First-principles data

Cs2HgO12Pu3 (space group C2/m)
functional: r²SCAN
mean atomic volume: 18.1 Å³/atom